Compound, Space group, Theory, Unit cell volume [Å³], Number of formula units Z
AlGaInN3, #156, PBE, 76.52, 1